Cd₅HgTe₆ (space group #157) | SOGGA11-X | calculated direct band gap: 2.848 eV
rutile TiO₂, In(Ti) | r2SCAN with HSE06 band edges (remark: further charges may be stable) | (0/−1) charge transition level above the VBM: 0.07 eV | (0/−1) charge transition level below the CBM: 3.32 eV
Fe₃ZnSb₁₂ (space group #148) | r²SCAN | N(EF) with SOC: 0.37 per eV per atom
AcSI (space group #166) | r2SCAN+rVV10 shifted to the HSE06 gap | direct-transition absorption onset at α = 1 × 10⁴ cm⁻¹: 4.58 eV | calculated E_onset − Eg: 0.62 eV | direct-transition absorption onset at α = 10 × 10⁴ cm⁻¹: 4.72 eV | α_direct at λ = 589 nm: 0.00 per μm | theoretical maximum power conversion efficiency of a 0.5 μm thick solar cell from direct absorption: 0.0 %